Simulation summary

At the r2SCAN+rVV10 with HSE06 band edges level, As in an interstitial position (As_i) in zinc-blende InP (remark: further charges may be stable) shows a unpaired electrons (charge +3) of 0.00, a unpaired electrons (charge +1) of 0.00, a unpaired electrons (charge 0) of 1 and a unpaired electrons (charge -1) of 0.00.

According to r2SCAN with HSE06 band edges, a Si monovacancy (VSi) in BaMgO7Si2Sr (P21, #4) (site 2a at 0.44 0.47 0.6) has a unpaired electrons (charge +2) of 0.00, a unpaired electrons (charge +1) of 1, a unpaired electrons (charge 0) of 0.00, a unpaired electrons (charge -1) of 1, a unpaired electrons (charge -2) of 0.00 and a unpaired electrons (charge -3) of 1.

According to r2SCAN+rVV10 with HSE06 band edges, a H monovacancy (VH) in C15H18N2O2S (P-1, #2) (site 2i at 0.38 0.48 0.26) has a unpaired electrons (charge +1) of 0.00, a unpaired electrons (charge 0) of 1 and a unpaired electrons (charge -1) of 0.00.

According to r2SCAN with HSE06 band edges, Ta replacing W (TaW) in Cu2O4W (P-1, #2) (site 2i at 0.49 0.07 0.82) (remark: further charges may be stable) has a unpaired electrons (charge 0) of 1 and a unpaired electrons (charge -1) of 0.00.

According to r2SCAN with HSE06 band edges, W replacing Re (WRe) in Li5O6Re (C2/m, #12) has a unpaired electrons (charge +3) of 0.00, a unpaired electrons (charge +2) of 1, a unpaired electrons (charge +1) of 0.00, a unpaired electrons (charge 0) of 1 and a unpaired electrons (charge -1) of 0.00.

According to r2SCAN with HSE06 band edges, the F self-interstitial (F_i) in orthorhombic BaF2 has a unpaired electrons (charge +1) of 0.00, a unpaired electrons (charge 0) of 1 and a unpaired electrons (charge -1) of 0.00.

At the r2SCAN with HSE06 band edges level, an O monovacancy (v_O) in O6SrV2 (C2/m, #12) (site 4i at 0.02 0 0.68) (remark: further charges may be stable; The perfect crystal gains by a distortion that a defect or a carrier set off in another calculation, so it is probably unstable at 0 K, and these numbers are for the undistorted form) shows a unpaired electrons (charge +2) of 0.00 and a unpaired electrons (charge +1) of 1.

At the r2SCAN with HSE06 band edges level, the P self-interstitial (P_i) in ordered Ga0.75Al0.25P (I-42m, #121) shows a unpaired electrons (charge +1) of 0.00, a unpaired electrons (charge 0) of 1 and a unpaired electrons (charge -1) of 0.00.

At the r2SCAN+rVV10 with HSE06 band edges level, a Te monovacancy (VTe) in MgSn5Te6 (C2/m, #12) (site 8j at 0.24 0.16 0.24) shows a unpaired electrons (charge +2) of 0.00 and a unpaired electrons (charge +1) of 1.

At the r2SCAN with HSE06 band edges level, a Rb monovacancy (VRb) in O12P4RbTm (P21/c, #14) (remark: further charges may be stable) shows a unpaired electrons (charge 0) of 1 and a unpaired electrons (charge -1) of 0.00.

At the r2SCAN with HSE06 band edges level, S replacing O (SO) in alpha-GaO4P (site 6c at 0.13 0.73 0.8) shows a unpaired electrons (charge +2) of 0.00, a unpaired electrons (charge +1) of 1 and a unpaired electrons (charge 0) of 0.00.

According to r2SCAN+rVV10 with HSE06 band edges, Co on Cu's site in Cu2Al2Te3S (C2) (remark: further charges may be stable) has a unpaired electrons (charge +1) of 3 and a unpaired electrons (charge 0) of 2.

At the r2SCAN+rVV10 with HSE06 band edges level, a Te monovacancy (VTe) in stannite Cu2SiTe4Zn (I-42m, #121) (remark: further charges may be stable) shows a unpaired electrons (charge 0) of 0.00, a unpaired electrons (charge -1) of 1 and a unpaired electrons (charge -2) of 0.00.

According to r2SCAN with HSE06 band edges, an In monovacancy (VIn) in InO3Pr perovskite (remark: further charges may be stable) has a unpaired electrons (charge +1) of 0.00, a unpaired electrons (charge -2) of 1 and a unpaired electrons (charge -3) of 0.00.

According to r2SCAN with HSE06 band edges, N replacing O (NO) in BaO8PdS2 (C2/m, #12) (site 8j at 0.0 0.26 0.31) has a unpaired electrons (charge 0) of 1 and a unpaired electrons (charge -1) of 0.00.

According to r2SCAN with HSE06 band edges, Ga on Be's site in BeTe (F-43m) has a unpaired electrons (charge +1) of 0.00, a unpaired electrons (charge 0) of 1 and a unpaired electrons (charge -1) of 0.00.

According to r2SCAN with HSE06 band edges, the As self-interstitial (As_i) in wurtzite AsGa has a unpaired electrons (charge +1) of 0.00, a unpaired electrons (charge 0) of 1 and a unpaired electrons (charge -1) of 0.00.

At the r2SCAN with HSE06 band edges level, a B monovacancy (VB) in B10O21Pb6 (P-1, #2) (site 2i at 0.28 0.83 0.24) (remark: further charges may be stable) shows a unpaired electrons (charge +1) of 2, a unpaired electrons (charge 0) of 1, a unpaired electrons (charge -2) of 1 and a unpaired electrons (charge -3) of 0.00.

According to r2SCAN+rVV10 with HSE06 band edges, N vacancy in CuC2N3 (Cmcm) (site 4c at 0 0.28 0.25) has a unpaired electrons (charge +1) of 0.00, a unpaired electrons (charge 0) of 1 and a unpaired electrons (charge -1) of 0.00.

At the r2SCAN with HSE06 band edges level, N on O's site in K3Cd2SbO6 (C2/m) (site 4i at 0.27 0 0.69) shows a unpaired electrons (charge +1) of 2, a unpaired electrons (charge 0) of 1 and a unpaired electrons (charge -1) of 0.00.

At the r2SCAN+rVV10 with HSE06 band edges level, the Se self-interstitial (Se_i) in Al2MgSe4 (R-3m, #166) (remark: further charges may be stable) shows a unpaired electrons (charge 0) of 0.00, a unpaired electrons (charge -1) of 1 and a unpaired electrons (charge -2) of 0.00.

At the r2SCAN with HSE06 band edges level, a P monovacancy (VP) in Cd2GeP4 (Pnma, #62) (site 4c at 0.1 0.25 0.96) shows a unpaired electrons (charge +1) of 0.00, a unpaired electrons (charge 0) of 1 and a unpaired electrons (charge -2) of 1.

At the r2SCAN with HSE06 band edges level, O on S's site in GeS2 (I-42d) (remark: further charges may be stable) shows a unpaired electrons (charge +1) of 1 and a unpaired electrons (charge 0) of 0.00.

At the r2SCAN with HSE06 band edges level, K replacing Ba (KBa) in BBa2FN2 (Pnma, #62) (site 4c at 0.18 0.25 0.51) (remark: further charges may be stable) shows a unpaired electrons (charge 0) of 1 and a unpaired electrons (charge -1) of 0.00.